{"compound": "ScTh2Ba2Sb3S2", "space_group": "I4/mmm", "method": "r2SCAN+rVV10", "volume of the unit cell [Å³]": 615.6, "number of atoms in the cell": 20}
{"compound": "MoCoCaSrO6", "space_group": "I-4", "method": "DFT (r2SCAN)", "unit cell volume [Å³]": 237.1, "number of formula units Z": 2, "volume per atom [Å³]": 11.85}
{"compound": "Nb2AgLiO6", "space_group": "R3", "method": "MACE-MPA-0+D3(BJ) (machine-learned potential)", "volume of the conventional unit cell (hexagonal axes, 30 atoms) [Å³]": 353.5}
{"compound": "Rh2BiRbO6", "space_group": "R-3", "method": "DFT (r2SCAN)", "unit-cell volume (hexagonal axes, Z = 3) [Å³]": 526.2}
{"compound": "Si8C3Ge5", "space_group": "Pm", "method": "GFN1-xTB (tight binding)", "cell volume (16 atoms) [Å³]": 298.5}
{"compound": "WO3", "space_group": "P6mm", "method": "r2SCAN+D4", "volume of the conventional unit cell [Å³]": 181.3, "number of formula units Z": 3}
{"compound": "Hf2CuO5", "space_group": "P-1", "method": "DFT (r2SCAN)", "unit cell volume (Z = 2) [Å³]": 201.6, "volume per atom [Å³]": 12.60}
{"compound": "Sn2PbTe3", "space_group": "Immm", "method": "DFT (LDA)", "volume of the conventional unit cell [Å³]": 372.8, "number of formula units Z": 2, "volume per atom [Å³]": 31.07}
{"compound": "Zr2Te3Br", "space_group": "P2_1/m", "method": "r2SCAN+rVV10", "unit-cell volume (12 atoms) [Å³]": 365.9}
{"compound": "Ga4SbAs3", "space_group": "P-43m", "method": "MACE-MPA-0 (machine-learned potential)", "cell volume V [Å³]": 201.2, "number of atoms in the cell": 8}
{"compound": "Ga2In2AsSb3", "space_group": "Pmm2", "method": "vdW-DF2", "cell volume (8 atoms) [Å³]": 277.1, "volume per atom [Å³]": 34.63}
{"compound": "AgFr2F4", "space_group": "Cmce", "method": "DFT (r2SCAN)", "unit-cell volume [Å³]": 623.6, "number of atoms in the cell": 28}
{"compound": "NbScBa2O6", "space_group": "Pmm2", "method": "MACE-MPA-0+D3(BJ) (machine-learned potential)", "unit cell volume (Z = 1) [Å³]": 143.6}
{"compound": "GaLu3C", "space_group": "Pm-3m", "method": "PET-OMat-S (machine-learned potential)", "cell volume V (5 atoms) [Å³]": 104.9, "volume per atom [Å³]": 20.98}
{"compound": "NbTiAs", "space_group": "P4/nmm", "method": "DFT (r2SCAN)", "conventional cell volume (6 atoms) [Å³]": 100.8, "volume per atom [Å³]": 16.80}
{"compound": "FeMn3Ge2F12", "space_group": "C2", "method": "SevenNet-l3i5 (machine-learned potential)", "volume of the unit cell [Å³]": 535.7, "number of atoms in the cell": 36}